r²SCAN + SOC gives holes in the valence band of RbZn(HSeO$_{3}$)$_{2}$Br in P2/c a (S²σ/τ)_max at T = 300 K of 8.0 ×10¹⁰ W/(m K² s), a (S²σ/τ)_max at T = 600 K of 9.5 ×10¹⁰ W/(m K² s) and a (S²σ/τ)_max at T = 900 K of 9.0 ×10¹⁰ W/(m K² s).
DFT-r2SCAN gives Pt$_{3}$Sb in I4/mmm a main component V$_{zz}$ of the EFG tensor at Sb of 4.39 ×10²¹ V/m², an asymmetry parameter of the electric field gradient at Sb of 0.00, a magnitude of C$_{Q}$(Sb) of 57.7 MHz and a highest-frequency Sb NQR line of 17.3 MHz.